Within r²SCAN, La2NiGa6 [No. 225] is found to have a bulk modulus of 82 GPa.
Within r2SCAN with HSE06 band edges, Sb on Sn's site in KSnPS4 [P21/c] (in the growth that favours it most) is found to have a formation energy with Fermi level at valence band top (charge +1) of -0.76 eV, a formation energy with Fermi level at valence band top (charge 0) of 0.87 eV and a formation energy with Fermi level at valence band top (charge -1) of 2.56 eV.
Au2SiS3 [Cc] (on the lattice of Au2GeS3) was studied in HISS+SOC, where its calculated smallest direct gap equals 2.739 eV.
Within r²SCAN, Zr3Fe8Ge [No. 160] is found to have a shear modulus of 70.2 GPa, a Young's modulus of 182 GPa, a Poisson ratio of 0.29, a density of 7.63 g/cm³, a hydrostatic bulk modulus of 147 GPa and a universal anisotropy index of 0.21.
Within r²SCAN, La2Pd3Al [No. 194] is found to have a width of hyperbolic range of 0.00 eV and a mean interband ε2 from 800 to 2500 nm of 46.
Y2MnO4(AsO4) [No. 119] was studied in r2SCAN+U and HSE06, where its largest shear thickness coupling k2 equals 0.5 %, its largest clamped film e31f equals 0.50 C/m² and its largest harvesting figure equals 2.0 GPa.
NiPtGeO5 [No. 2] was studied in r2SCAN+U, where its largest atomic moment equals 1.69 μB, its magnetisation equals 0.00 T and its lead of parallel spins over the best other order equals -2 meV per magnetic atom.
A nearest-neighbor C_{Si}–C_{N} pair in beta-trisilicon tetranitride was studied in HSE06, where its binding energy (positive if they attract) (C_N(+1) + C_Si(+1) + h⁺ → C_N–C_Si(+3)) equals 0.69 eV, its binding energy (positive if they attract) (C_N(+1) + C_Si(+1) → C_N–C_Si(+2)) equals 0.66 eV, its binding energy (positive if they attract) (C_N(+1) + C_Si(0) → C_N–C_Si(+1)) equals 0.88 eV, its binding energy (positive if they attract) (C_N(0) + C_Si(0) → C_N–C_Si(0)) equals 1.13 eV, its binding energy (positive if they attract) (C_N(-1) + C_Si(0) → C_N–C_Si(-1)) equals 0.95 eV and its binding energy (positive if they attract) (C_N(-1) + C_Si(-2) → C_N–C_Si(-3)) equals 0.03 eV.
the (001) Au5Cu2 surface [No. 15] (3.6 Å slab) was studied in PET-OMAD-S (machine-learned potential), where its surface energy equals 1.33 J/m².
Gd3FeO6 [Cmc21] was studied in r2SCAN+U (remark: without scattering by spins), where its lattice thermal conductivity along a at 300 K by the Boltzmann equation in r2SCAN+U equals 4.36 W/(m K), its lattice thermal conductivity along b at 300 K by the Boltzmann equation in r2SCAN+U equals 3.74 W/(m K), its lattice thermal conductivity along c at 300 K by the Boltzmann equation in r2SCAN+U equals 6.03 W/(m K), its lattice thermal conductivity in its best direction at 300 K by the Boltzmann equation in r2SCAN+U equals 6.03 W/(m K) and its mean lattice thermal conductivity with one isotope of each element at 300 K by the Boltzmann equation in r2SCAN+U equals 4.73 W/(m K).
Within r²SCAN, Mn2CoNi2PtAl2 [No. 115] is found to have a mean Bader charge (Mn) of 0.65 e, a mean Bader charge (Co) of -1.17 e, a mean Bader charge (Ni) of -0.84 e, a mean Bader charge (Pt) of -2.16 e and a mean Bader charge (Al) of 1.86 e.
Within r2SCAN+rVV10, spinel Y2CdSe4 (at 600 kelvin) is found to have a lattice thermal conductivity of 1.7 W/(m K), an isotopically pure lattice thermal conductivity of 1.7 W/(m K), a lattice thermal conductivity in 100 nm grains of 1.1 W/(m K), a lattice thermal diffusivity of 1.2 mm²/s, an isochoric heat capacity of 1.44 MJ/(m³ K) and a heat capacity weighted anharmonic linewidth percent of frequency of 3.9.
AgAu3In [No. 15] was studied in PBEsol, where its density equals 15.30 g/cm³, its mean distance to the nearest neighbour equals 2.887 Å and its mean distance from In to its 12 nearest neighbours equals 2.926 Å.
Experiment gives BiNbO4 (phase not stated) a density of 7.297 g/cm³ (from XRD lattice parameters). bismuth orthoniobate (BiNbO4) [No. 9] was studied in r²SCAN, where its density equals 5.56 g/cm³ and its energy above competing phases equals 112 meV/atom.
CaS3O10 [No. 14] was studied in r²SCAN, where its highest polar longitudinal frequency equals 1429 cm-1.
FeCrN2 [I-42d] was studied in r²SCAN, where its bulk modulus equals 193 GPa.
LaPd4As2 [No. 136] was studied in r²SCAN, where its states at the Fermi level per eV per atom of its element (La 5d) equals 0.53, its states at the Fermi level per eV per atom of its element (La 4f) equals 0.11, its states at the Fermi level per eV per atom of its element (Pd 4d) equals 0.49, its states at the Fermi level per eV per atom of its element (As 4s) equals 0.040 and its states at the Fermi level per eV per atom of its element (As 4p) equals 0.64.
Within LDA, Sb3AlN2As2 [No. 156] is found to have a volume of 21.8 Å³ per atom.
KPdAs2 [No. 10] was studied in r2SCAN+rVV10, where its volume equals 24.5 Å³ per atom.
Fr2Pb3O6 [C2/m] was studied in r²SCAN, where its nearest neighbours (Pb–O) equals 2.24 Å and its nearest neighbours (Fr–O) equals 3.06 Å.
Within HSE06 + SOC, p-type transport in magnesium tetraphosphide (MgP4) [No. 14] is found to have a highest power factor over relaxation time (300 K) of 16 ×10¹⁰ W/(m K² s), a highest power factor over relaxation time (600 K) of 40 ×10¹⁰ W/(m K² s) and a highest power factor over relaxation time (900 K) of 60 ×10¹⁰ W/(m K² s).
Within r2SCAN+rVV10, the tetragonal zirconia-type HfO2(101)–Cu(001) interface (remark: this method failed a lab check: a work of adhesion's change between two substrates) is found to have a work of separation of 1.08 J/m², a work of adhesion (at most twice the metal's surface energy) of 1.08 J/m² and a contact angle of 118 degrees.
Within r²SCAN, Ba2Pt4Zn3Ga [P-4m2] is found to have a states at the Fermi level of 0.42 per eV per atom.
Cu7Sn [No. 225] was studied in r²SCAN, where its permittivity at 633 nm (ε1) equals -13 and its permittivity at 633 nm (ε2) equals 9.1.
Within r²SCAN, hexagonal YGaO3 [P63cm] (remark: signs depend on the cell's orientation) is found to have a piezoelectric stress coefficient (e15) of 0.07 C/m², a piezoelectric stress coefficient (e31) of -0.01 C/m² and a piezoelectric stress coefficient (e33) of 0.09 C/m².
amorphous Al2O3 was studied in r2SCAN+rVV10 (remark: a learned potential made the glass), where its density equals 3.14 g/cm³.
AuF5 [C2/c] was studied in HSE06, where its calculated band gap equals 0.00 eV.
Within PET-OMAD-S (machine-learned potential), Hf2NbMo3 [No. 166] is found to have a lowest optical phonon at the zone centre (negative if imaginary) of 125.2 cm⁻¹.
Within HSE06, Al on Mg's site next to B on Mg's site in MgO [Fm-3m] (remark: Al_Mg–B_Mg(-1) has rearranged away from the named sites; Al_Mg–B_Mg can rearrange into a lower defect) is found to have a net spin moment (charge -1) of 1 μB.
Within r2SCAN+rVV10, P-3m1 MgCl2(0001) on P-3m1 Er2O2Se(0001) is found to have a work of separation of 0.389 J/m², a shortest distance across of 3.15 Å and an interface dipole of -0.559 eV.
Within r²SCAN, B2 NiGa [No. 221] is found to have a shear modulus of 51 GPa and a Young's modulus of 140 GPa.
Within HSE06, SrCoAsO6 [No. 149] is found to have a calculated band gap of 2.11 eV.